Within r2SCAN, Ni1 Si1 V1 [#129] is found to have a total magnetic moment of 0.00 μB/formula unit.

Ce2YN3 [Immm] was studied in r2SCAN, where its net magnetic moment equals 1.34 μB per formula unit.